DFT-PBEsol run on Ti2NbCuAl4 (Pmmm) finished: lowest Γ-point phonon frequency excluding acoustic modes (imaginary reported as negative) = 122.9 1/cm, mean linear expansion coefficient α at 300 K = 9.985 ×10⁻⁶ K⁻¹, Grüneisen γ(300 K) = 1.567, constant-pressure heat capacity (Cp) at 300 K = 183.52 J/(mol K), S_298.15 = 205.28 J/(mol K)
PBEsol+DMFT run on Co2CuAl3 (P3m1) finished: Sommerfeld constant = 55.134 mJ/(mol K²)